Simulation summary

compound & symmetry & method & result \\
\hline
AuPtZr$_{2}$ & No. 11 & r²SCAN & 11 component of the elastic stiffness tensor in Voigt notation 249 GPa; 12 component of the elastic stiffness tensor in Voigt notation 124 GPa; 13 component of the elastic stiffness tensor in Voigt notation 112 GPa; 22 component of the elastic stiffness tensor in Voigt notation 245 GPa; 23 component of the elastic stiffness tensor in Voigt notation 155 GPa; 33 component of the elastic stiffness tensor in Voigt notation 184 GPa \\
C$_{8}$H$_{8}$Br$_{2}$CoN$_{2}$S$_{2}$ & No. 15 & r2SCAN+rVV10 & 46 component of the elastic stiffness tensor in Voigt notation 2.8 GPa \\
alpha-dibismuth trimolybdenum dodecaoxide & - & r²SCAN & 11 component of the elastic stiffness tensor in Voigt notation 149 GPa; 12 component of the elastic stiffness tensor in Voigt notation 35.3 GPa; 13 component of the elastic stiffness tensor in Voigt notation 24.7 GPa; 22 component of the elastic stiffness tensor in Voigt notation 99.2 GPa; 23 component of the elastic stiffness tensor in Voigt notation 23.8 GPa; 33 component of the elastic stiffness tensor in Voigt notation 78.5 GPa \\
Ga$_{2}$InAg$_{3}$Se$_{6}$ & No. 82 & r2SCAN+rVV10 & 16 component of the elastic stiffness tensor in Voigt notation 0.7 GPa \\
Cu$_{2}$CeBa$_{2}$Te$_{5}$ & No. 12 & r2SCAN+rVV10 & 46 component of the elastic stiffness tensor in Voigt notation 4.4 GPa \\
Cd$_{3}$CaRb$_{4}$F$_{12}$ & No. 229 & r²SCAN & 11 component of the elastic stiffness tensor in Voigt notation 123 GPa; 12 component of the elastic stiffness tensor in Voigt notation 32.9 GPa; 44 component of the elastic stiffness tensor in Voigt notation 19.0 GPa \\
Al2(SeO3)3 & P63/m & r²SCAN & 11 component of the elastic stiffness tensor in Voigt notation 58.1 GPa; 12 component of the elastic stiffness tensor in Voigt notation 31.0 GPa; 13 component of the elastic stiffness tensor in Voigt notation 13.6 GPa; 33 component of the elastic stiffness tensor in Voigt notation 185 GPa; 44 component of the elastic stiffness tensor in Voigt notation 31.8 GPa \\
Sc4C3 & I-43d & r²SCAN & 11 component of the elastic stiffness tensor in Voigt notation 223 GPa; 12 component of the elastic stiffness tensor in Voigt notation 66.5 GPa; 44 component of the elastic stiffness tensor in Voigt notation 65.5 GPa \\
Ce$_{2}$NCl$_{3}$ & No. 72 & r2SCAN+U & 44 component of the elastic stiffness tensor in Voigt notation 0.9 GPa; 55 component of the elastic stiffness tensor in Voigt notation 5.4 GPa; 66 component of the elastic stiffness tensor in Voigt notation 31.2 GPa \\
GaLa$_{5}$Se$_{4}$ & No. 87 & r2SCAN+rVV10 & 16 component of the elastic stiffness tensor in Voigt notation 24.9 GPa \\
cobalt(III) phosphate & No. 33 & r2SCAN+U & 44 component of the elastic stiffness tensor in Voigt notation 25.2 GPa; 55 component of the elastic stiffness tensor in Voigt notation 24.3 GPa; 66 component of the elastic stiffness tensor in Voigt notation 10.2 GPa \\
Ga$_{3}$Zr$_{2}$ & No. 43 & r²SCAN & 44 component of the elastic stiffness tensor in Voigt notation 78.0 GPa; 55 component of the elastic stiffness tensor in Voigt notation 77.3 GPa; 66 component of the elastic stiffness tensor in Voigt notation 66.3 GPa \\